Simulation summary

tetragonal La2Co4InGe3 (space group P-4m2) by r²SCAN => volume 18 Å³/atom
orthorhombic RaSbO2At (space group Cmcm) by r²SCAN+rVV10 => hole effective mass along the c axis 1.6 m0, hole eff. mass (a direction) 2.1 m0